When CsCl-type OsZr is calculated with r²SCAN, the volume of the conventional unit cell is 35.06 Å³, the number of formula units Z is 1 and the volume per atom is 17.53 Å³.
We ran r²SCAN on CsCu2Cl3 (Cmcm) and found that its unit-cell volume (24 atoms) is 634.8 Å³.
When Ca2Ni3 (P-3m1) is calculated with HSE, the unit cell volume is 111.9 Å³, the number of atoms in the cell is 5 and the volume per atom is 22.38 Å³.
We ran r2SCAN+rVV10 on trigonal ordered Sn0.25Ge1.75Pb (P3m1) and found that its cell volume is 350.9 Å³, its number of atoms in the cell is 12 and its volume per atom is 29.24 Å³.
When NiAs-type TiSb is calculated with r²SCAN, the volume of the unit cell is 88.08 Å³ and the number of formula units Z is 2.
We ran PET-MAD-S 1.6 (machine-learned potential) on rhombohedral AlZnCuBa (R3m) and found that its cell volume V (hexagonal axes, 12 atoms) is 291.4 Å³.
When karrooite (Ti2MgO5) (Cmcm) is calculated with PET-OMAD-S (machine-learned potential), the cell volume V is 361.5 Å³ and the number of atoms in the cell is 32.
We ran r²SCAN on cubic Al5Bi3S12 (Ia-3d) and found that its volume of the conventional unit cell is 3406 Å³, its number of formula units Z is 8 and its volume per atom is 21.29 Å³.
When Mg8Cd4Zn3SnS16 (I-4m2) is calculated with r2SCANh, the cell volume is 1485 Å³, the number of atoms in the cell is 64 and the volume per atom is 23.20 Å³.
We ran PET-OMat-S (machine-learned potential) on monoclinic PdRuGeSi (P2_1) and found that its cell volume (Z = 2) is 113.9 Å³.
We ran GGA-PBE on cubic CdFeCo2 (Fm-3m) and found that its volume of the unit cell is 212.4 Å³, its number of formula units Z is 4 and its volume per atom is 13.27 Å³.
When monoclinic GaNd4Te3 (P2/c) is calculated with r2SCAN+rVV10, the cell volume is 498.7 Å³ and the number of atoms in the cell is 16.
When tetragonal RhMoWTa (P4mm) is calculated with vdW-DF3-opt2, the unit cell volume is 63.10 Å³ and the number of formula units Z is 1.
We ran LAK on Hg3ZnS2Se2 (P3m1) and found that its volume of the unit cell is 220.2 Å³, its number of formula units Z is 1 and its volume per atom is 27.52 Å³.
We ran r²SCAN on cubic InCuCoTi (F-43m) and found that its unit cell volume is 233.4 Å³, its number of formula units Z is 4 and its volume per atom is 14.59 Å³.
We ran r²SCAN on hexagonal CaBaSi (P-62m) and found that its unit cell volume (9 atoms) is 298.7 Å³.